First-principles data

Q: What does HSE06 hybrid DFT give for Sc2PN (P4/mmm)?
A: The volume of the conventional unit cell is 60.59 Å³ and the number of formula units Z is 1.

Q: What does DFT (PBEsol) give for CdZn2Te3 (Imm2)?
A: The volume of the conventional unit cell is 358.1 Å³ and the number of atoms in the cell is 12.

Task: estimate the DFT (PBEsol) result for CsRu4Ga2Sb2 (P4/mmm).
Answer: volume of the conventional unit cell 186.5 Å³ and number of formula units Z 1

Q: What does DFT (PBEsol) give for La3AlO (Pm-3m)?
A: The volume of the conventional unit cell is 122.7 Å³ and the number of formula units Z is 1.